According to r²SCAN, CN2Ta6 (P-31m, No. 162) has a unit-cell volume of 121.0 Å³ and a number of atoms in the cell of 9.